First-principles data

PBEsol+U gives CuLa2O6Pd (P21/c, #14) an electronic contribution to the dielectric constant of 9.39, an ionic dielectric constant ε_ion of 13.8, a refraction index of 3.06, a Δn of 0.114, a below-gap reflectance of 0.258 and an electronic polarizability volume of 21.7 Å³ per formula unit.